Computed values

According to DFT-r2SCAN, Mg2Ag9In [P4/mmm] has a conventional cell volume (12 atoms) of 213.2 Å³.

According to rev-vdW-DF2, Hf$_3$TiS$_8$ [P2/m, No. 10] has a conventional cell volume of 256.9 Å³ and a number of formula units Z of 1.

At the DFT-PBEsol level, MgPt$_2$Sn$_3$ [I$\bar{4}$2d, No. 122] shows a conventional cell volume (Z = 4) of 513.6 Å³ and a volume per atom of 21.40 Å³.

At the PET-OMat-S (machine-learned potential) level, ZnSiPAs [R3m, No. 160] shows a conventional cell volume (hexagonal axes, Z = 3) of 252.9 Å³.

At the OFR2 level, ScMg$_3$ [P6$_3$/mmc, No. 194] shows a conventional cell volume (8 atoms) of 178.1 Å³.

At the DFT-PBEsol level, ScGa$_2$AlN$_4$ [P2/m, No. 10] shows a conventional cell volume (8 atoms) of 77.03 Å³ and a volume per atom of 9.629 Å³.

At the PET-MAD-S 1.6 (machine-learned potential) level, Zn$_3$Al [Cmmm, No. 65] shows a conventional cell volume (Z = 2) of 118.3 Å³ and a volume per atom of 14.78 Å³.

According to DFT-r2SCAN, Na$_2$GaAlO$_4$ [I$\bar{4}$, No. 82] has a conventional cell volume of 199.7 Å³ and a number of formula units Z of 2.

At the DFT-PBE level, LiPdGa$_2$ [Fm$\bar{3}$m, No. 225] shows a conventional cell volume (Z = 4) of 236.9 Å³.

According to DFT-PBEsol, CoPtAs [P4/nmm] has a conventional cell volume (6 atoms) of 81.30 Å³.

According to MACE-MPA-0 (machine-learned potential), MnAl2HfO6 [R3] (remark: not the ground state) has a conventional cell volume (hexagonal axes) of 312.7 Å³ and a number of formula units Z of 3.

At the DFT-r2SCAN level, Pr2MnCoC2 [P42/mcm] shows a conventional cell volume (12 atoms) of 214.3 Å³.

At the SevenNet-l3i5 (machine-learned potential) level, lithium aluminate [Pna2$_1$, No. 33] shows a conventional cell volume of 167.3 Å³ and a number of atoms in the cell of 16.

According to DFT-r2SCAN, La$_2$Mg$_3$Ag$_2$ [C2/m, No. 12] has a conventional cell volume of 368.6 Å³, a number of atoms in the cell of 14 and a volume per atom of 26.33 Å³.

At the DFT-r2SCAN level, Sc$_3$Al$_2$GaN$_6$ [Pmm2, No. 25] shows a conventional cell volume (Z = 1) of 121.6 Å³.

According to DFT-PBEsol, TaNbN [P$\bar{3}$m1, No. 164] has a conventional cell volume (Z = 2) of 79.88 Å³.

According to DFT-PBEsol, YScRhPd [Imm2, No. 44] has a conventional cell volume (8 atoms) of 147.6 Å³.

According to r2SCAN+U, IrVO$_5$ [C2/c, No. 15] has a conventional cell volume of 366.5 Å³ and a number of formula units Z of 4.

According to MACE-MPA-0 (machine-learned potential), TiMo$_4$Cu [F$\bar{4}$3m, No. 216] has a conventional cell volume (Z = 4) of 384.7 Å³.

According to DFT-HSE06, KSrAg$_2$Te$_4$ [Cc, No. 9] has a conventional cell volume (Z = 8) of 1962 Å³ and a volume per atom of 30.66 Å³.

According to MACE-MPA-0 (machine-learned potential), VTaN$_2$ [P$\bar{3}$m1, No. 164] has a conventional cell volume of 39.83 Å³, a number of atoms in the cell of 4 and a volume per atom of 9.957 Å³.

At the r2SCAN+rVV10 level, Co$_3$Ga$_2$Ge$_2$ [R$\bar{3}$m, No. 166] shows a conventional cell volume (hexagonal axes) of 264.8 Å³ and a number of atoms in the cell of 21.

According to DFT-PBE, alpha-manganese sulfide has a conventional cell volume of 135.1 Å³ and a number of atoms in the cell of 8.

At the DFT-PBEsol level, CoIr$_2$Al$_2$ [I4/mmm, No. 139] shows a conventional cell volume (10 atoms) of 138.9 Å³.